At the r2SCAN+rVV10 level, cubic Ag(111) on top of rhombohedral AlF3(01-12) (remark: this method failed a lab check: work of separation) shows an interface separation energy of 0.36 J/m2.
According to r2SCAN+rVV10, Zr5Sn3B (space group P63/mcm) has a magnetization M of 0.00 μ_B/atom.
According to MACE-MPA-0 (machine-learned potential), RbOsF6 (space group R-3m) has a single-crystal elastic constant C44 of 4.44 GPa, a Voigt-Reuss-Hill Poisson ratio ν_VRH of 0.148, a speed of sound (longitudinal, polycrystalline) of 1.838 km s⁻¹, a polycrystalline transverse sound velocity of 1.182 km s⁻¹ and a Debye temperature from elastic constants of 146.3 K.
At the LDA level, MgCuZn4O6 (space group P3) (remark: doubtful: it includes the strain energy of another functional's geometry) shows an E_form of -1.73 eV per atom.